DFT results

monoclinic Ba$_{4}$PtRe$_{2}$O$_{12}$ (space group C2/m, monoclinic) | r²SCAN shifted to the HSE06 gap | computed onset above band gap: 0.35 eV | onset of direct absorption at 10 per μm: 2.44 eV | direct absorption at 589 nm: 0.00 per μm | efficiency of an ideal solar cell 0.5 μm thick by direct absorption: 15.7 %
monoclinic C$_{7}$H$_{4}$Cl$_{2}$N$_{4}$ (space group P2$_{1}$/c, monoclinic) | r²SCAN with spin–orbit coupling | valence spin splitting: 0.00 meV | valence spin splitting coefficient α: 0.00 eV Å | conduction spin splitting: 0.00 meV | conduction spin splitting coefficient α: 0.00 eV Å
RbK2NpO5 (space group Immm) | r²SCAN | quadrupole coupling size (K): 3.68 MHz | highest NQR line (K): 1.89 MHz | field gradient Vzz (Np): -48.9 ×10²¹ V/m² | field gradient's asymmetry (Np): 0.02
monoclinic MoP$_{2}$O$_{7}$ (space group P2$_{1}$, monoclinic) | r²SCAN+U | hole mass (along b): 6.3 m_e | hole mass (at 18° from a): 10 m_e | hole mass (at 18° from the normal to the ab plane): 18 m_e
orthorhombic Ag$_{2}$SbS$_{3}$ (space group Imm2, orthorhombic) | r²SCAN+rVV10 | elastic constant (C44): 10.9 GPa | elastic constant (C55): 17.1 GPa | elastic constant (C66): 3.6 GPa
LiAgSiF6 (space group P-31c) | r²SCAN | field gradient Vzz (Li): 0.021 ×10²¹ V/m² | field gradient's asymmetry (Li): 0.00 | quadrupole coupling size (Li): 0.020 MHz | highest NQR line (Li): 0.010 MHz | field gradient Vzz (Ag): -3.19 ×10²¹ V/m² | field gradient's asymmetry (Ag): 0.00
trigonal LiUI$_{6}$ (space group P$\bar{3}$1m, trigonal) | r²SCAN+rVV10 | electron effective mass: 6.00 electron masses
rhombohedral MnSnTe$_{2}$ (space group R$\bar{3}$m, rhombohedral), at 300 K | r²SCAN+rVV10 (remark: metallic, and in good metals electrons carry most of the heat; the lattice part leaves out scattering by electrons, so may be too high) | lattice thermal conductivity: 1.7 W/(m K) | isotopically pure lattice thermal conductivity: 1.7 W/(m K) | lattice thermal conductivity in 100 nm grains: 1.5 W/(m K) | lattice thermal diffusivity: 1.2 mm²/s | isochoric heat capacity: 1.45 MJ/(m³ K) | heat capacity weighted anharmonic linewidth percent of frequency: 4.1
triclinic Lu$_{7}$CdW$_{4}$O$_{24}$ (space group P1, triclinic) | r²SCAN+U | formation energy: -3.04 eV per atom
orthorhombic CdZn$_{3}$Se$_{4}$ (space group Amm2, orthorhombic) | r²SCAN+rVV10 | vibrational free energy (50 K): 26 meV/atom | vibrational free energy (100 K): 21 meV/atom | vibrational free energy (200 K): -2 meV/atom | vibrational free energy (298 K): -36 meV/atom | vibrational free energy (600 K): -184 meV/atom | vibrational free energy (1000 K): -440 meV/atom
orthorhombic BaLaAgTe$_{2}$S (space group Cmcm, orthorhombic), at 600 K | r²SCAN+rVV10 | lattice thermal conductivity (a): 1.1 W/(m K) | lattice thermal conductivity (b): 0.79 W/(m K) | lattice thermal conductivity (c): 1.0 W/(m K)
rhombohedral HgCdTe$_{2}$ (space group R3m, rhombohedral) | r²SCAN+rVV10 | mean linear thermal expansion (100 K): 2.0 ppm/K | mean linear thermal expansion (200 K): 3.8 ppm/K | mean linear thermal expansion (300 K): 4.1 ppm/K | mean linear thermal expansion (400 K): 4.3 ppm/K | mean linear thermal expansion (500 K): 4.4 ppm/K | mean linear thermal expansion (700 K): 4.4 ppm/K